Formula & Symmetry & Functional & Result \\
\hline
Hg₂SSeSnTe & Cmcm & PBEsol & unit-cell volume 589.7 Å³; number of atoms in the cell 24 \\
AsGeSbSe$_{5}$ & Pna2$_{1}$, No. 33 & r2SCAN+rVV10 & unit cell volume 850.9 Å³; number of atoms in the cell 32 \\